Calculated properties

When BaCuIn2Sn (space group I4mm) is calculated with r2SCAN meta-GGA, the theoretical energy band gap is 0.00 eV. We ran r2SCAN meta-GGA on MgIr2Zn3Ge2 (space group P3m1) and found that its Drude plasma frequency is 5.32 eV, its RMS Fermi velocity is 9.94 ×10⁵ m/s, its ρ0λ product is 17.7 ×10⁻¹⁶ Ω m², its lowest free-carrier plasma energy is 1.51 eV, its maximum plasma energy ħω_p is 6.43 eV and its ρ0λ along the best axis is 12.2 ×10⁻¹⁶ Ω m². We ran HSE06+SOC on electrons in the conduction band of Pb8Zn(BO3)6 (space group R-3) and found that its Seebeck coefficient at 600 K and a carrier concentration of 1e+18 cm⁻³ is -720 uV/K, its Seebeck coefficient at 600 K and a carrier concentration of 1e+19 cm⁻³ is -522 uV/K, its Seebeck coefficient at 600 K and a carrier concentration of 1e+20 cm⁻³ is -323 uV/K and its Seebeck coefficient at 600 K and a carrier concentration of 1e+21 cm⁻³ is -118 uV/K. When SrP2S6 (space group C2/c) is calculated with r²SCAN+rVV10, the me* (23° from c*) is 1.3 m0, the me* along [10−1] is 1.6 m0 and the b-axis electron effective mass is 8.9 m0. We ran HSE06 hybrid DFT on B2PSb (space group R3m) (at 12 GPa) and found that its theoretical energy band gap is 0.79 eV. When ZnInGaTe2Se2 (space group P1) is calculated with r²SCAN+rVV10, the ΔE_hull is 28 meV/atom, the energy of cohesion is 3.13 eV/atom, the ρ_calc is 5.48 g/cc and the formation energy with SOC is -0.584 eV/atom. When CaMnCoP2 (space group I-4m2) is calculated with r2SCAN meta-GGA, the net magnetization is 0.37 μB/atom. We ran r2SCAN meta-GGA on Sr3In11 (space group Immm) and found that its energy below which phonons contribute half of the electrical resistivity at 77 K is 6.2 meV.